We ran r2SCAN+rVV10 on trigonal RbTlRe2O8 (space group P-3m1) and found that its distance to the convex hull is 76 meV atom⁻¹, its cohesive energy of the solid is 5.28 eV per atom, its crystal density is 4.81 g cm⁻³ and its DFT+SOC formation energy is -1.753 eV per atom.
We ran HSE06 + SOC on electron transport in monoclinic Ca2VN3 (space group C2/c) and found that its S at carrier concentration 1e+18 cm⁻³ and T = 600 K is -722 μV K⁻¹, its S at carrier concentration 1e+19 cm⁻³ and T = 600 K is -524 μV K⁻¹, its S at carrier concentration 1e+20 cm⁻³ and T = 600 K is -326 μV K⁻¹ and its S at carrier concentration 1e+21 cm⁻³ and T = 600 K is -134 μV K⁻¹.
We ran r2SCAN with HSE06 band edges on Si vacancy in Mg3Al2Si3O12 (space group Ia-3d) (remark: further charges may be stable) and found that its ε(-3/-4) − Ev is 4.20 eV and its Ec − ε(-3/-4) is 2.85 eV.
We ran r2SCAN+rVV10 with HSE06 band edges on a nitrogen-site vacancy (V_N) in monoclinic C2H9BKN (space group P2_1/c) (chemical potentials set by the host's decomposition products) and found that its defect formation energy at mid-gap is 0.51 eV.
We ran r²SCAN on LiRuAs (space group P4/nmm) and found that its bare intraband plasma frequency ħω_p is 3.15 eV, its lowest principal unscreened plasma frequency is 1.02 eV, its lowest bulk plasmon energy is 20.06 eV, its opaque-surface solar absorptance α_sol is 56 %, its visible transmittance T_vis at a film thickness of 10 nm is 21 % and its energy width ΔE of the hyperbolic window is 0.21 eV.
We ran r²SCAN on Mg2Ga4Ge (space group I4/mmm) and found that its L* is 86, its color coordinate a* is 0.00, its CIELAB yellow-blue coordinate b* is -1 and its C* is 1.
When orthorhombic TiPd5Au6 (space group Cmmm) is calculated with r²SCAN, the N(EF) including spin-orbit coupling is 0.44 per eV per atom.
We ran r2SCAN+rVV10 with HSE06 band edges on a silicon-site vacancy (V_Si) in monoclinic SiSe2 (space group P2_1/c) (4e site at (0.16, 0.15, 0.28), most favorable growth conditions for the defect) (remark: further charges may be stable) and found that its defect formation energy at mid-gap is 0.96 eV.
When rhombohedral CuNiSn4 (space group R-3m) is calculated with r²SCAN, the unit-cell parameter a is 4.459 Å, the unit-cell edge length c is 22.00 Å, the crystal density is 7.852 g cm⁻³ and the mean nearest-neighbor separation is 2.713 Å.
When hexagonal Ca3Rh9Sn3Si2 (space group P-62m) is calculated with r²SCAN, the main component Vzz of the EFG tensor at Ca is 2.15 ×10²¹ V/m², the electric field gradient asymmetry η at the calcium nucleus is 0.26, the modulus of the calcium nuclear quadrupole coupling e²Qq/h is 2.12 MHz, the highest nuclear quadrupole resonance frequency of calcium is 0.451 MHz, the main component Vzz of the EFG tensor at Sn is 9.82 ×10²¹ V/m² and the electric field gradient asymmetry η at the tin nucleus is 0.12.
We ran r2SCAN with HSE06 band edges on Mo3In on amorphous Al2O3 (remark: a learned potential made the glass; doubtful) and found that its p-SBH is 4.299 eV.
We ran r²SCAN on cubic HoIr (space group Pm-3m) (remark: in its own antiferromagnetic order; 4f moments left out) and found that its total magnetic moment per atom is 0.00 μ_B/atom.
We ran r2SCAN+rVV10 with HSE06 band edges on an antimony-for-tellurium substitution (Sb_Te) in rhombohedral InTe (space group R-3m) (in the growth regime where the defect forms most readily) and found that its defect formation energy at mid-gap is 0.35 eV.
When rhombohedral Sc4Ag3In (space group R-3m) is calculated with r²SCAN, the R at λ = 450 nm is 43 %, the R at λ = 550 nm is 43 %, the R at λ = 633 nm is 43 % and the R at λ = 650 nm is 43 %.
When monoclinic Mg2Cd (space group C2/c) (in the Mg2Rh lattice) is calculated with HISS, the average DOS within approximately ±0.2 eV of the Fermi level is 0.217 states/eV per atom.
When a (10-10) slab of rhombohedral La4Ge3S12 (space group R3c) (top layer S, then Ge, from the bulk band edges) is calculated with r²SCAN, the surface ionization potential is 6.23 eV.
We ran r2SCAN with HSE06 band edges on a hafnium-for-scandium substitution (Hf_Sc) in orthorhombic Sc2Se3 (space group Fddd) (Wyckoff position 16g (0.12, 0.12, 0.04)) (remark: further charges may be stable) and found that its ε(+1/0) − Ev is 1.44 eV and its donor ionization energy (+1/0) is 0.02 eV.
We ran r2SCAN+rVV10 on rhombohedral Na2Ti(OH)6 (space group R-3) and found that its shortest O–H bond length is 0.97 Å, its shortest Ti–O bond length is 1.97 Å and its shortest Na–O bond length is 2.35 Å.
We ran HSE06 on interstitial C in amorphous AlN (remark: this method failed its lab check in oxides; a learned potential made the glass) and found that its standard deviation of the (0/-3) charge transition level above the VBM across sites is 0.35 eV.
We ran LDA on a (10-10) slab of trigonal Ba3MnSb2O6 (space group P-3m1) (15.0 Å slab) and found that its work function Φ is 2.89 eV.
We ran r2SCAN + SOC on p-type carriers in hexagonal WTe2 (space group P-6m2) (remark: The undoped crystal's own electrons and holes change the coefficient by 10 μV/K or more up to 10¹⁹ per cm³ at 900 K, and the second set's often at heavier doping and lower temperature too. Those values hang on the gap, and on giving electrons and holes the same relaxation time. r2SCAN usually makes a gap too narrow. HSE06 gives these bands a gap of 0.97 eV) and found that its S at carrier concentration 1e+18 cm⁻³ and T = 900 K is 69 μV K⁻¹, its S at carrier concentration 1e+19 cm⁻³ and T = 900 K is 395 μV K⁻¹, its S at carrier concentration 1e+20 cm⁻³ and T = 900 K is 238 μV K⁻¹ and its S at carrier concentration 1e+21 cm⁻³ and T = 900 K is 95 μV K⁻¹.
We ran r²SCAN on ZrP2 (space group Pnma) and found that its main component Vzz of the EFG tensor at Zr is 1.82 ×10²¹ V/m², its electric field gradient asymmetry η at the zirconium nucleus is 0.83, its modulus of the zirconium nuclear quadrupole coupling e²Qq/h is 7.76 MHz and its highest nuclear quadrupole resonance frequency of zirconium is 2.11 MHz.
We ran r²SCAN on tetragonal Rb2CuAuF6 (space group I4/mmm) and found that its distance to the convex hull is 54 meV atom⁻¹, its cohesive energy of the solid is 3.52 eV per atom, its crystal density is 5.61 g cm⁻³ and its DFT+SOC formation energy is -2.116 eV per atom.
When tetragonal ordered Rb0.5K0.5CuC2 (space group P-4m2) is calculated with HSE06+BSE, the lowest direct exciton binding energy is 0.994 eV and the EX (lowest bright state) is 2.417 eV.
When tetragonal CaSc (space group P4/nmm) is calculated with r²SCAN, the ωp is 2.55 eV, the root-mean-square Fermi velocity is 3.04 ×10⁵ m/s, the ρλ is 24.3 ×10⁻¹⁶ Ω m², the smallest intraband plasma frequency is 1.44 eV, the maximum Drude plasma frequency is 2.96 eV and the resistivity–mean free path product along the best axis is 18.3 ×10⁻¹⁶ Ω m².
We ran r2SCAN shifted to the HSE06 gap on Tl3AgMo2O8 (space group P-3m1) and found that its long-wavelength refractive index is 2.16, its high-frequency dielectric constant ε∞ is 4.66, its n at 589 nm is 2.23, its optical birefringence (λ → ∞) is 0.029, its Δn at 589 nm is 0.027 and its constringence is 22.
When CaB3O4(OH)3·H2O (space group P21) is calculated with r²SCAN, the 1s-projected electron count per H site in the occupied bands is 0.4, the DOS-weighted average of E − E_VBM over occupied H 1s states is -6.33 eV, the 2p-projected electron count per B site in the occupied bands is 1.1, the DOS-weighted average of E − E_VBM over occupied B 2p states is -5.12 eV, the 2p-projected electron count per O site in the occupied bands is 5.0 and the DOS-weighted average of E − E_VBM over occupied O 2p states is -3.06 eV.
We ran r²SCAN on γ-orthorhombic B and found that its static εr is 13.5. Experimentally, B (phase not stated) has a static permittivity of 12 (approximate).
When tetragonal Ba2MgAu3Zn4 (space group P-4m2) is calculated with r²SCAN, the absorptive part of the interband relative permittivity at 0.5 eV is 76, the absorptive part of the interband relative permittivity at 0.75 eV is 48, the absorptive part of the interband relative permittivity at 1 eV is 34, the absorptive part of the interband relative permittivity at 1.25 eV is 28, the absorptive part of the interband relative permittivity at 1.5 eV is 20 and the absorptive part of the interband relative permittivity at 2 eV is 13.
We ran r²SCAN on CaHfAsP (space group R3m) and found that its bare intraband plasma frequency ħω_p is 2.08 eV, its lowest principal unscreened plasma frequency is 1.71 eV, its lowest bulk plasmon energy is 17.25 eV, its opaque-surface solar absorptance α_sol is 58 %, its visible transmittance T_vis at a film thickness of 10 nm is 36 % and its energy width ΔE of the hyperbolic window is 0.00 eV.
When MgAs3P (space group Pc) is calculated with PET-MAD-S 1.6+D3(BJ) (machine-learned potential), the incompressibility is 51 GPa.
We ran vdW-DF-cx on monoclinic GeReSeS2 (space group P2_1/c) and found that its formation energy is -0.39 eV per atom.